NaCoBiO4 [P4_322] by PBE+U (remark: another spin order may be lower) => net magnetic moment 1.50 μB per formula unit
Li2RuSi [F-43m] by DFT-r2SCAN => total magnetic moment per formula unit 0.00 μB
In2SbSe5 [P2/c] by r²SCAN+rVV10 => magnetic moment 0.00 μB per formula unit
Y3Ni13B2 [P6/mmm] by DFT-PBE (remark: other calculations of this phase find no net moment) => net moment per formula unit 1.49 μB
Ti2RuO6 [P2_1/c] by LAK => net magnetic moment 0.00 μB per formula unit
IrI2Br2 [Immm] by r²SCAN+rVV10 => total magnetic moment 0.00 μB/formula unit
AlF3 [P4132] by DFT-r2SCAN => magnetic moment 0.00 μB per formula unit
Am4O3Br4 [Pmm2] by r²SCAN+rVV10 => total magnetic moment per formula unit 26.00 μB
Ca2In3 [P4/mbm] by DFT-r2SCAN => net moment per formula unit 0.00 μB
Cs2NdP5O15 [Cc] by DFT-r2SCAN (remark: 4f moments left out) => net moment per formula unit 0.00 μB
MnHgSe2 [R-3m] by DFT-HSE06 => net magnetic moment per formula unit 3.0 μB
NiPdS2 [P4_2/m] by DFT-PBE => total spin moment 0.00 μB/formula unit
KMgNiO6I [P312] by HSEsol => net moment 2.0 μB per formula unit
MnCo2Pd [P4mm] by DFT-r2SCAN (remark: another spin order may be lower) => net moment per formula unit 7.81 μB
LiAlTe2 [I-42d] by r²SCAN+rVV10 => net moment 0.00 μB per formula unit
LaNiBi [P6_3/mmc] by DFT-PBE => total spin moment 0.00 μB/formula unit
cesium stannate (Cs2SnO3) [C2/m] by DFT-r2SCAN => total spin moment per formula unit 0.00 μB
rubidium ferrite (RbFeO2) [P6_3/mmc] by DFT-r2SCAN => total magnetic moment 0.00 μB/formula unit
CaMg2Bi2 [P-3m1] by DFT-HSE06 => magnetic moment 0.00 μB per formula unit
4H-zinc sulfide [P6_3mc] by DFT-r2SCAN => total magnetic moment per formula unit 0.00 μB
Ba9B60O20 [P2_1] by DFT-r2SCAN => net moment 0.00 μB per formula unit
Ru2W3CN4 [P3m1] by DFT-HSE06 (remark: another spin order may be lower) => net magnetic moment per formula unit 1.51 μB
Sr2MnTaO6 [I4/mmm] by r²SCAN+U => total magnetic moment per formula unit 0.00 μB
CrMnCoSi [F-43m] by WC (remark: doubtful) => net magnetic moment 2.04 μB/formula unit
ScGaN2 [P3m1] by DFT-r2SCAN (remark: the magnetic order is undecided) => net moment 0.02 μB/formula unit
Ti2Ru2Si [R-3m] by DFT-r2SCAN => net magnetic moment 0.00 μB per formula unit
Ca2BeSb2 [Ibam] by r²SCAN+rVV10 => total spin moment 0.00 μB per formula unit
calcium monophosphide (CaP) [P-62m] by DFT-r2SCAN => net magnetic moment 0.00 μB per formula unit
Pd5ZnSe [P4/mmm] by DFT-r2SCAN => total magnetic moment 0.00 μB/formula unit
rutile VO2 [P42/mnm] by OFR2 => total spin moment 1.00 μB per formula unit
CaZrGeO5 [P-1] by DFT-HSE06 => magnetic moment 0.00 μB/formula unit
NbW2CrN2 [P4mm] by SCAN+rVV10 (remark: another spin order may be lower) => magnetic moment per formula unit 1.59 μB